First-principles data

Compound; Symmetry; Functional; Result
cubic In8As7P; F-43m; r2SCAN+rVV10, harmonic; "upper limit of the phonon spectrum calculated with vdW-corrected r²SCAN 311 1/cm; S_vib(298 K, r2SCAN+vdW) 602 J/(mol K); ω of the most imaginary phonon mode (vdW-corrected r2SCAN, negative, 0 if absent) 0 1/cm; single-axis r.m.s. atomic displacement √⟨u²⟩ of In at T = 0 K (r2SCAN meta-GGA) 0.0419 angstrom; r²SCAN average force constant of indium 132 N/m; one-dimensional root-mean-square displacement of indium at 298 K from dispersion-corrected r2SCAN 0.1129 angstrom"
Rb2In2As2O; C2/m; r2SCAN+rVV10, harmonic; "upper limit of the phonon spectrum calculated with vdW-corrected r²SCAN 661 1/cm; S_vib(298 K, r2SCAN+vdW) 281.4 J/(mol K); ω of the most imaginary phonon mode (vdW-corrected r2SCAN, negative, 0 if absent) 0 1/cm; single-axis r.m.s. atomic displacement √⟨u²⟩ of In at T = 0 K (r2SCAN meta-GGA) 0.0393 angstrom; r²SCAN average force constant of indium 155 N/m; one-dimensional root-mean-square displacement of indium at 298 K from dispersion-corrected r2SCAN 0.1026 angstrom"
RbSF5; Pnma; r2SCAN+rVV10, harmonic; "upper limit of the phonon spectrum calculated with vdW-corrected r²SCAN 784 1/cm; S_vib(298 K, r2SCAN+vdW) 198.1 J/(mol K); ω of the most imaginary phonon mode (vdW-corrected r2SCAN, negative, 0 if absent) 0 1/cm"
monoclinic HfAg2Ba2Se5; C2/m; r2SCAN+rVV10, harmonic; "upper limit of the phonon spectrum calculated with vdW-corrected r²SCAN 212 1/cm; r2SCAN vibrational entropy at 298 K 444 J/(mol K); wavenumber of the largest imaginary mode at the r²SCAN level (written as negative, 0 if absent) 0 1/cm"